Computed values

PBEsol predicts that AgCaAsO₄ (space group Cmcm) (remark: doubtful) has a lattice thermal conductivity at 300 K, averaged over x, y and z of 2.689 W/m-K and a Tr(κL)/3 at 300 K with zero isotopic mass variance of 2.695 W/m-K.

PET-OMAD-S (machine-learned potential) gives Al₃InSc₂N₆ (space group P3̄m1) (+1.6% equibiaxial strain in (0001)) a lattice thermal conductivity at 300 K, averaged over x, y and z of 8.579 W/m-K, a lattice thermal conductivity perpendicular to the c axis at 300 K of 8.852 W/m-K, a κph ∥ c at 300 K of 8.032 W/m-K and a Tr(κL)/3 at 300 K with zero isotopic mass variance of 8.582 W/m-K.

r2SCAN gives B4 magnesium selenide a lattice thermal conductivity at 300 K, averaged over x, y and z of 25.41 W/m-K, a lattice thermal conductivity perpendicular to the c axis at 300 K of 24.13 W/m-K, a κph ∥ c at 300 K of 27.97 W/m-K and a Tr(κL)/3 at 300 K with zero isotopic mass variance of 28.14 W/m-K.

r2SCAN gives Al₃PSb₂ (space group I4̄m2) (under 6 GPa) (remark: doubtful: two programs disagree under PBEsol) a lattice thermal conductivity at 300 K, averaged over x, y and z of 28.13 W/m-K, a lattice thermal conductivity perpendicular to the c axis at 300 K of 31.91 W/m-K and a Tr(κL)/3 at 300 K with zero isotopic mass variance of 28.49 W/m-K.

PET-OMAD-S (machine-learned potential) gives Si₇C (space group P4̄m2) (-0.8% equibiaxial strain in (110)) a lattice thermal conductivity at 300 K, averaged over x, y and z of 35.99 W/m-K, a lattice thermal conductivity perpendicular to the c axis at 300 K of 39.92 W/m-K, a κph ∥ c at 300 K of 28.12 W/m-K and a Tr(κL)/3 at 300 K with zero isotopic mass variance of 36.97 W/m-K.

PET-MAD-S 1.6 (machine-learned potential) predicts that ordered In₀.₅Al₀.₅N (space group P3m1) (+0.5% uniaxial deformation along [0001]) has a lattice thermal conductivity at 300 K, averaged over x, y and z of 98.25 W/m-K, a lattice thermal conductivity perpendicular to the c axis at 300 K of 106.8 W/m-K, a κph ∥ c at 300 K of 81.08 W/m-K and a Tr(κL)/3 at 300 K with zero isotopic mass variance of 99.32 W/m-K.

r2SCAN predicts that cubic gallium nitride has a lattice thermal conductivity at 300 K, averaged over x, y and z of 221.0 W/m-K and a Tr(κL)/3 at 300 K with zero isotopic mass variance of 318.0 W/m-K. In the lab, GaN (P63mc) shows a thermal conductivity of 2 W/(cm K) (300 K).

PET-OMAD-S (machine-learned potential) predicts that K2S (space group Fm-3m) (+3% uniaxial strain along [111]) has a lattice thermal conductivity at 300 K, averaged over x, y and z of 2.877 W/m-K, a lattice thermal conductivity perpendicular to the c axis at 300 K of 2.985 W/m-K, a κph ∥ c at 300 K of 2.663 W/m-K and a Tr(κL)/3 at 300 K with zero isotopic mass variance of 2.895 W/m-K.